Calculated properties

r2SCAN meta-GGA gives Pu5AgHg2 (Cmcm) a unit-cell volume of 877.4 Å³, a number of formula units Z of 4 and a volume per atom of 27.42 Å³.
HSEsol gives BiIn15Se8S16 (Cm) a unit-cell volume of 2450 Å³ and a number of atoms in the cell of 80.
r2SCAN meta-GGA predicts that YNi3H (P63/mmc) has a unit-cell volume (10 atoms) of 117.0 Å³ and a volume per atom of 11.70 Å³.
GGA-PBE predicts that MnAl (P4/nmm) has a unit-cell volume of 50.36 Å³ and a number of atoms in the cell of 4.